Computed values

With r2SCAN+rVV10, we obtain for Ba2NiCd in R3m a unit cell volume (hexagonal axes) of 459.2 Å³ and a number of formula units Z of 3. With r2SCAN+rVV10, we obtain for CdFe2S4 in I-42m a conventional cell volume (56 atoms) of 1214 Å³. Calculations on CdZn3SnO6 in R3m with PBEsol yield a unit cell volume (hexagonal axes, 33 atoms) of 416.8 Å³. Calculations on C40 tungsten silicide with PBEsol yield a unit cell volume of 119.7 Å³, a number of formula units Z of 3 and a volume per atom of 13.30 Å³.